orthorhombic CaNi2Al8 (space group No. 55) by r²SCAN -> N(E_F) 0.31 per eV per atom
tetragonal Hf2In3 (space group No. 83) by r²SCAN -> N(E_F) 0.47 per eV per atom
Ca2Pd3Sb (space group R-3m) by r²SCAN -> N(E_F) 0.41 per eV per atom
Ag3(PO4)2 (space group P-1) by r²SCAN -> N(E_F) 0.092 per eV per atom
tetragonal Hf5Cu3 (space group No. 123) by r²SCAN -> N(E_F) 0.65 per eV per atom
V4SiSb2 (space group I4/mcm) by r²SCAN -> N(E_F) 0.63 per eV per atom
orthorhombic Y2Mg3In4 (space group No. 64) by r²SCAN -> N(E_F) 0.46 per eV per atom
tetragonal YPd2Si2 (space group No. 139) by r²SCAN -> N(E_F) 0.42 per eV per atom
monoclinic Ce2UNpN6 (space group No. 14) by r²SCAN -> N(E_F) 0.26 per eV per atom
orthorhombic Y2AlSi (space group No. 38) by r²SCAN -> N(E_F) 0.33 per eV per atom
monoclinic Yb2RhOsO6 (space group No. 12) by r²SCAN -> N(E_F) 0.90 per eV per atom
orthorhombic Y4Ir3Ga (space group No. 25) by r²SCAN -> N(E_F) 0.59 per eV per atom